At the HSE03+SOC level, orthorhombic Au₂AgCu (Cmmm) shows a theoretical band-gap energy of 0.00 eV. According to HSE06, monoclinic Ba₃Mn₃O₇ (Cc) has a theoretical band-gap energy of 2.58 eV. According to r2SCAN, trigonal CsKZn₂P₂ (P3̄m1) has a theoretical band-gap energy of 0.88 eV. At the GW (G₀W₀@r2SCAN) level, monoclinic arsenic pentasulfide (C2/c) shows a theoretical band-gap energy of 2.41 eV. As measured, As2S5 (amorphous) has an optical gap of 2.2 eV (optical absorption edge). According to G0W0 with spin-orbit coupling, Hf2(CN2)N2 (P-3m1) has a theoretical band-gap energy of 3.73 eV. At the HSE06 level, triclinic C₆H₈O₄ (P1) shows a theoretical band-gap energy of 4.72 eV. At the AM05 level, trigonal InAl₅PSb₅ (P3m1) (constrained to the InGa₅PSb₅ lattice) shows a theoretical band-gap energy of 0.00 eV. According to HSE06, orthorhombic SrAgCl₄ (Pmmn) has a theoretical band-gap energy of 0.00 eV.